First-principles data

formula	symmetry	method	result
LaAuGaAl2	Imm2	r²SCAN	density of states at the Fermi energy including spin-orbit interaction 0.24 per eV per atom
Ti4CoSb2	I4/mcm	r²SCAN	density of states at the Fermi energy including spin-orbit interaction 0.46 per eV per atom
La6Sb3P2Se	C2/m, no. 12	r2SCAN+rVV10	density of states at the Fermi energy including spin-orbit interaction 0.23 per eV per atom
K3Pu3SnSe8	R-3m, no. 166	r2SCAN+rVV10	density of states at the Fermi energy including spin-orbit interaction 0.63 per eV per atom
LiPa5S8	C2, no. 5	r²SCAN	density of states at the Fermi energy including spin-orbit interaction 0.97 per eV per atom
CsK2CeI8	P2/m, no. 10	r2SCAN+rVV10	density of states at the Fermi energy including spin-orbit interaction 0.31 per eV per atom
TiIr7	Fm-3m, no. 225	r²SCAN	density of states at the Fermi energy including spin-orbit interaction 0.62 per eV per atom; cohesive energy with SOC 6.58 eV per atom
Sc2BiTe	R3m, no. 160	r2SCAN+rVV10	density of states at the Fermi energy including spin-orbit interaction 0.48 per eV per atom
Y2RhSb	Amm2, no. 38	r²SCAN	density of states at the Fermi energy including spin-orbit interaction 0.31 per eV per atom
CoRh14Pt	Amm2, no. 38	r²SCAN	density of states at the Fermi energy including spin-orbit interaction 1.33 per eV per atom; cohesive energy with SOC 5.19 eV per atom
IrIn4S	Imma, no. 74	r²SCAN	density of states at the Fermi energy including spin-orbit interaction 0.29 per eV per atom
Hf4CuGe4	C2/m	r²SCAN	density of states at the Fermi energy including spin-orbit interaction 0.37 per eV per atom
Zr4Pt2In5	P2/m, no. 10	r²SCAN	density of states at the Fermi energy including spin-orbit interaction 0.47 per eV per atom
HfZrCoCu	Amm2, no. 38	r²SCAN	density of states at the Fermi energy including spin-orbit interaction 0.61 per eV per atom; cohesive energy with SOC 5.25 eV per atom
Na3SrNp2S6	C2/m	r²SCAN	density of states at the Fermi energy including spin-orbit interaction 0.21 per eV per atom
La4Pd3Pt	Pmm2, no. 25	r²SCAN	density of states at the Fermi energy including spin-orbit interaction 0.71 per eV per atom